DFT results

According to r2SCAN, with a whole hole, hexagonal Au₃K₂Si₄O₈ [P6/mmm, no. 191] (element: O, hole: whole) has an O K-edge E0 (first inflection, FCH) of 535.1 eV, an O K-edge first-peak energy with a full core hole of 538.9 eV, an absorption cross-section at the first O K-edge peak with a full core hole of 1.790 Mb and an energy of the strongest O K-edge peak (full core hole) of 538.9 eV.